First-principles data

KLaHf2O6 in Amm2, #38 by PBEsol -> conventional cell volume (20 atoms) 276.6 Å³
NiAl5 in C2/m, #12 by PBE -> conventional cell volume 180.0 Å³, number of formula units Z 2, volume per atom 15.00 Å³
NiWO4 (nickel tungstate) in P2/c, #13 by r2SCANh -> conventional cell volume 126.8 Å³, number of formula units Z 2
CsY4In5 in P4/mmm by PBE -> conventional cell volume 300.2 Å³, number of formula units Z 1, volume per atom 30.02 Å³
MgSiN2 (magnesium silicon nitride) in P-4m2, #115 by r2SCAN -> conventional cell volume (Z = 1) 41.92 Å³, volume per atom 10.48 Å³
bulk Janus 3R-MoSSe by GFN1-xTB (tight binding) (remark: doubtful: it relaxed to a cell whose proportions differ from the given one's by over 8%) -> conventional cell volume (hexagonal axes, 9 atoms) 167.7 Å³
Li2CuGaF6 in Pnnm, #58 by r2SCAN+D4 -> conventional cell volume (20 atoms) 212.6 Å³, volume per atom 10.63 Å³
SrCaTe2 in P4/mmm by PBEsol -> conventional cell volume (4 atoms) 135.3 Å³
HfNb3Si4 in Pmmn, #59 by MACE-MPA-0 (machine-learned potential) -> conventional cell volume (Z = 2) 260.1 Å³
KOH (potassium hydroxide) in P2_1/c, #14 by PET-OMat (a learned potential that was trained on PBE), at its own relaxed structure and not DFT's -> conventional cell volume 171.7 Å³, number of atoms in the cell 12
MnGaP2O8 in C2 by BEEF-vdW -> conventional cell volume (Z = 2) 345.7 Å³, volume per atom 14.40 Å³
PdPtCu6 in Fm-3m, #225 by r2SCAN -> conventional cell volume 398.1 Å³, number of formula units Z 4
L10 NiFe in P4/mmm by PBEsol (remark: not the ground state) -> conventional cell volume 21.21 Å³, number of atoms in the cell 2
Pd3P2S8 (palladium thiophosphate) in P-3m1, #164 by PBE+D3(BJ) -> conventional cell volume 290.3 Å³, number of formula units Z 1
Sc3O in P6_3/mcm, #193 by r2SCAN -> conventional cell volume (Z = 2) 146.6 Å³, volume per atom 18.32 Å³
Y2Mg4C3Se in P6_3/mmc, #194 by r2SCAN -> conventional cell volume 321.4 Å³, number of atoms in the cell 20
Mg2GeSe4 in Fd-3m by PBEsol -> conventional cell volume 1279 Å³, number of atoms in the cell 56
ZnInF6 in R-3, #148 by SevenNet-0 (machine-learned potential) -> conventional cell volume (hexagonal axes, Z = 3) 368.9 Å³
Nb6FeSb2 in P-62m, #189 by HSE06 -> conventional cell volume (Z = 1) 160.7 Å³
NbZn2Ge in P4/mmm, #123 by optB88-vdW -> conventional cell volume (4 atoms) 62.41 Å³, volume per atom 15.60 Å³
K4LiNp3O12 in I4/mmm, #139 by r2SCAN+U -> conventional cell volume 615.2 Å³, number of atoms in the cell 40
BaZnOSe in Cmcm by HSE06 -> conventional cell volume (16 atoms) 336.0 Å³, volume per atom 21.00 Å³
Co3NiCu2 in C2/m, #12 by EAM (force field) -> conventional cell volume 135.5 Å³, number of formula units Z 2
InGaSe2 in R3m, #160 by LDA -> conventional cell volume (hexagonal axes) 311.7 Å³, number of formula units Z 3, volume per atom 25.98 Å³